compound & symmetry & case & method & remark & result & experiment \\
\hline
4H-SiC & P63mc & Mg on Si's site & r2SCAN & - & (0/+) donor level above the valence band 0.02 eV; (−/0) acceptor level above the valence band 0.43 eV; (2−/−) double acceptor level above the valence band 0.88 eV & - \\
MgScIn6 & P4/mmm & - & LDA & doubtful: it includes the strain energy of another functional's geometry & formation energy from the elements -0.20 eV atom⁻¹ & - \\
Br5 Cs2 Cu1 & I4mm, tetragonal & - & r2SCAN+rVV10 & - & Bader partial charge averaged over Cs sites 0.85 e; Bader partial charge averaged over Cu sites 0.79 e; Bader partial charge averaged over Br sites -0.50 e & - \\
Al1 Ca1 F6 In1 & P312, trigonal & - & r2SCAN & has imaginary modes & largest imaginary phonon frequency -16 cm⁻¹; maximum phonon frequency 635 cm⁻¹; highest zone-centre LO frequency 635 cm⁻¹ & - \\
Ag1 Cu1 Ga2 Se4 & I$\bar{4}$, tetragonal & Va$_\text{Cu}$ & r2SCAN with HSE06 band edges & - & (−/0) acceptor level above the valence band 0.05 eV; (−/0) acceptor level below the conduction band 1.26 eV & - \\
Al2 Fe3 Ge1 & P$\bar{3}$m1, trigonal & - & r2SCAN & - & compression modulus 115 GPa & - \\
In5 Sr1 & F$\bar{4}$3m, cubic & - & r2SCAN-L & - & average DOS within approximately ±0.4 eV of the Fermi level 0.557 states/eV per atom & - \\
(001) ordered TlCd$_{1.5}$Zn$_{0.5}$O$_5$B surface & Pbam, orthorhombic & - & r2SCAN & - & surface energy per unit area 0.65 J m-2 & - \\
Rh1 Ti2 & I4/mmm, tetragonal & - & SevenNet-0 (machine-learned potential) & - & mean atomic volume 15.5 Å3/atom & - \\
Mn2 Ru1 Ta3 & P4/mmm, tetragonal & - & r2SCAN & - & Ta 5d partial density of states at the Fermi level per eV per Ta atom 0.35; Mn 3d partial density of states at the Fermi level per eV per Mn atom 0.29; Ru 4d partial density of states at the Fermi level per eV per Ru atom 0.30 & - \\
ZrVP & Pnma & - & r2SCAN & - & average vibrational frequency of the zirconium atoms 191 cm⁻¹; average vibrational frequency of the vanadium atoms 253 cm⁻¹; average vibrational frequency of the phosphorus atoms 330 cm⁻¹ & - \\
Hf1 N1 Ti1 & Pmn2$_1$, orthorhombic & - & r2SCAN & metallic, and in good metals electrons carry most of the heat & K/μ 1.75; longitudinal sound velocity v$_L$ 6.08 km s⁻¹; transverse speed of sound 3.46 km s⁻¹; average sound velocity 3.84 km s⁻¹; θ$_D$ 477 K; glass limit of κ$_{lat}$ 1.3 W/m·K & - \\
Au1 Pd2 Pt1 & P4/mmm, tetragonal & (001)-plane biaxial strain: +3% & HSE12s+SOC & doubtful & E(ε) − E(0) 8.382 meV per atom & - \\
Ca2GeS3 & Immm & - & r2SCAN with spin–orbit coupling & - & S$_{undoped}$(900 K) -406 uV/K & - \\
Ni1 Sn1 & P6$_3$/mmc, hexagonal & - & BEEF-vdW & - & lowest optical phonon frequency at Γ (imaginary shown as negative) 126.6 cm⁻¹ & - \\
As1 Ca1 Sb1 Sr1 Zn1 & Cmc2$_1$, orthorhombic & temp. 600 K & r2SCAN+rVV10 & - & lattice thermal conductivity along the a axis within a single 100 nm grain 1.1 W/m·K; lattice thermal conductivity κ$_L$ of an individual 100 nm crystallite along the b axis 0.65 W/m·K; c-axis lattice thermal conductivity of a single 100 nm grain 0.84 W/m·K & - \\
CuAu-ordered copper indium telluride & P$\bar{4}$m2, tetragonal & n-type carriers & HSE06 with spin–orbit coupling & - & thermopower at 600 K for a doping level of 1e+18 cm⁻³ -428 uV/K; thermopower at 600 K for a doping level of 1e+19 cm⁻³ -241 uV/K; thermopower at 600 K for a doping level of 1e+20 cm⁻³ -95 uV/K & - \\
Cd2 F9 Fr3 K1 & P$\bar{3}$m1, trigonal & - & r2SCAN & - & magnetic transition temperature (MFA) 204 K; Weiss temperature θ$_W$ 201 K; bandwidth of the spin-wave dispersion 1550 meV & - \\
Zr2TaRu5Si2 & P4/mbm & - & r2SCAN & - & formation energy from the elements -0.76 eV atom⁻¹ & - \\
Bi2SF4 & P42/mnm & - & HSE06 & - & calculated band gap 2.41 eV & - \\
monoclinic hafnia & P2$_1$/c, monoclinic & F$_\text{O}$-N$_\text{O}$ complex & HSE06 & - & association energy for F$_\text{O}^{+}$ + N$_\text{O}^{4+}$ ⇌ (F$_\text{O}$-N$_\text{O}$)$^{5+}$ (isolated defects minus complex) -0.73 eV; association energy for F$_\text{O}^{+}$ + N$_\text{O}^{2+}$ ⇌ (F$_\text{O}$-N$_\text{O}$)$^{3+}$ (isolated defects minus complex) -0.32 eV; association energy for F$_\text{O}^{+}$ + N$_\text{O}^{-}$ ⇌ (F$_\text{O}$-N$_\text{O}$)$^{0}$ (isolated defects minus complex) 0.37 eV; association energy for F$_\text{O}^{0}$ + N$_\text{O}^{-}$ ⇌ (F$_\text{O}$-N$_\text{O}$)$^{-}$ (isolated defects minus complex) 0.24 eV & - \\
type-VIII clathrate silicon & - & - & r2SCAN & - & m$_e$* 0.93 m0 & Si (phase not stated): electron mass 0.19 m_e (light electrons (smaller of two masses)) \\
film of Fe (111) on K$_2$PdCl$_6$ (111) & - & - & r2SCAN+rVV10 with HSE06 band edges & this method failed a lab check: a barrier's change between two metals on one substrate & Φ$_{Bn}$ 0.446 eV; Φ$_{Bp}$ 1.69 eV & - \\
β-germanium diselenide & - & Va$_\text{Se}$, 4e site (0.17, 0.02, 0.19) & r2SCAN+rVV10 with HSE06 band edges & further charges may be stable & zero-phonon energy for hole capture at a centre of charge -1 1.82 eV; Franck–Condon relaxation energy on hole trapping by the -1 charge state 0.53 eV; mean phonon energy E$_{ph}$ for capture of a hole by the -1 charge state 18 meV; classical activation barrier to radiationless hole capture at a centre of charge -1 0.78 eV; emission peak energy for radiative hole capture in charge state -1 1.29 eV; photoluminescence linewidth at 300 K for recombination of a valence-band hole with the defect in charge state -1 0.40 eV & - \\